Simulation summary

4H-SiC(000-1) contacted by PdIn / r2SCAN meta-GGA / interface energy 1.64 J/m²
Mg2TeSe (P3m1), Te vacancy (V_Te) / r2SCAN+rVV10 with HSE06 band edges (remark: further charges may be stable) / emission width at 300 K (electron capture at charge +1) 0.51 eV